{"formula": "ZrNi3Be2", "sg": "Cmmm", "xc": "DFT-LDA", "formation energy [eV per atom]": -0.46}
{"formula": "Y12Ni6Bi", "sg": "Im-3, #204", "xc": "r²SCAN", "elastic constant (C11) [GPa]": 98.9, "elastic constant (C12) [GPa]": 38.5, "elastic constant (C44) [GPa]": 27.1}